DFT results

With HSE06+BSE, we obtain for akimotoite (MgSiO3) (R-3) (+1.5% uniaxial strain along [0001]) a BSE refractive index at 589 nm of 1.774. Experiment gives unstrained MgSiO3 (enstatite (orthorhombic)) a refractive index of 1.65 (at 589 nm, single value).

With HSE06+BSE, we obtain for Al$_2$O$_3$ (P6$_3$/mmc, No. 194) (at 8 GPa) a BSE refractive index at 589 nm of 1.770. Experiment gives Al2O3 (corundum, R-3c) at ambient pressure a refractive index of 1.76 (average value).

With HSE06+BSE, we obtain for Rb3RhH6 (Fm-3m) (-0.8% uniaxial strain along [110]) a BSE refractive index at 589 nm of 2.000.

With HSE06+BSE, we obtain for cubic perovskite CaSnO$_3$ (Pm-3m, No. 221) a BSE refractive index at 589 nm of 1.975.

Calculations on GeSi$_3$O$_8$ (Cmmm, No. 65) with HSE06+BSE yield a BSE refractive index at 589 nm of 1.823.

With G0W0+BSE, we obtain for GaBN$_2$ (P3m1, No. 156) a BSE refractive index at 589 nm of 2.344.

Calculations on LuScIn$_2$N$_4$ (P2/m, No. 10) with HSE06+BSE yield a BSE refractive index at 589 nm of 3.001.

With HSE06+BSE, we obtain for NaCaIrH$_6$ (I-4m2, No. 119) a BSE refractive index at 589 nm of 2.149.